First-principles data

## tetragonal In2Pt (space group I4/mcm)
HSE06 results
cell volume V (Z = 4): 246.1 Å³
volume per atom: 20.51 Å³

## tetragonal Cu3PdSr2Ge4 (space group P-4m2)
r²SCAN results
cell volume V: 187.7 Å³
number of formula units Z: 1

## SrSbS2I (space group P21/m)
SevenNet-0 (machine-learned potential) results
cell volume V (10 atoms): 352.3 Å³

## tetragonal AgLi5Sb2O8 (space group P-4)
HSE06 results
cell volume V: 192.4 Å³
number of atoms in the cell: 16

## CaPb2AsBi (space group P3m1)
PET-OMAD-S (machine-learned potential) results
cell volume V (5 atoms): 157.1 Å³

## Co3Ni5B4 (space group Amm2)
PBE results
cell volume V: 209.5 Å³
number of formula units Z: 2

## rhombohedral Ga7N2P5 (space group R3m)
PBEsol results
cell volume V (hexagonal axes): 735.4 Å³
number of atoms in the cell: 42

## cubic CuPd3 (space group Pm-3m)
r²SCAN+D3(BJ)-ATM results
cell volume V (4 atoms): 56.07 Å³
volume per atom: 14.02 Å³